Simulation summary

r²SCAN+rVV10 gives 1T-MoS2 in P-3m1 a Mo 4d PDOS at EF (states/eV/Mo atom) of 0.56 and a S 3p PDOS at EF (states/eV/S atom) of 0.25.

r²SCAN gives titanite-type AlCaFO4Si a calculated bandgap energy of 6.18 eV.

r²SCAN gives CuSiAsS in R3m (remark: without LO-TO splitting) a highest Γ-point phonon frequency of 561 cm^-1.

r²SCAN predicts that KC3O4N3 in C2/m has a 44 component of the elastic stiffness tensor in Voigt notation of 3.7 GPa, a 55 component of the elastic stiffness tensor in Voigt notation of 11.2 GPa, a 66 component of the elastic stiffness tensor in Voigt notation of 8.6 GPa, a 15 component of the elastic stiffness tensor in Voigt notation of -14.8 GPa, a 25 component of the elastic stiffness tensor in Voigt notation of -3.9 GPa and a 35 component of the elastic stiffness tensor in Voigt notation of -5.5 GPa.

G0W0@r²SCAN (with r²SCAN's spin-orbit coupling added) predicts that Ga2SeTe in P-6m2 has a calculated direct bandgap Eg,dir (G0W0 with SOC) of 1.13 eV and a calculated G0W0+SOC direct–fundamental gap difference of 0.00 eV.

r²SCAN gives AuC2Nb4Sn in P-6m2 a volume per atom of 15.4 Å³/atom.

r²SCAN gives the B12BeC2 (10-14) surface in R-3m (terminated by Be over 3 B, from the bulk band edges) a surface ionization potential of 5.36 eV.

r²SCAN predicts that neutral v_{C} in B4C in Cm (lattice site 2a (0.57 0 0.92), μ_C at the C-rich limit) has a change in total magnetic moment of 0.0 μ_B.

r²SCAN predicts that Co2SnTi2 in R-3m has a Ti 3d electron count per atom (filled states) of 3.0, a centroid of the occupied Ti 3d PDOS (EF = 0) of -2.21 eV, a Co 3d electron count per atom (filled states) of 7.9, a centroid of the occupied Co 3d PDOS (EF = 0) of -2.65 eV, a Sn 5s electron count per atom (filled states) of 1.3 and a centroid of the occupied Sn 5s PDOS (EF = 0) of -9.10 eV.

r²SCAN predicts that GdK3O8P2 in P21/m (T = 300 K) has an intragranular κ_lat along the a axis (grain size 100 nm) of 0.87 W/(m K), a phonon thermal conductivity in the b direction inside one 100 nm grain of 1.3 W/(m K) and a lattice thermal conductivity along the c axis within a single 100 nm grain of 1.1 W/(m K).

r²SCAN predicts that LuRu2Si2 in I4/mmm has a bulk elastic modulus of 171 GPa.

r²SCAN+SOC predicts that the α-SiZr (110) surface (8.3 Å slab) has a specific surface energy of 1.88 J/m2.